Simulation summary

DFT-r2SCAN run on Rb2Gd4Cu4S9 (space group C2/m, No. 12) (remark: without LO-TO splitting) finished: ω_max(Γ) = 329 1/cm
DFT-PBEsol run on Ir2Pt (space group Immm, No. 71) (remark: without LO-TO splitting) finished: ω_max(Γ) = 170 1/cm
DFT-r2SCAN run on ordered In0.75Ga0.25N (space group Cm, No. 8) (remark: without LO-TO splitting) finished: ω_max(Γ) = 618 1/cm
SevenNet-0 (machine-learned potential) run on Ba4SrCdN2Bi2 (space group Cmmm, No. 65) (remark: without LO-TO splitting) finished: ω_max(Γ) = 440 1/cm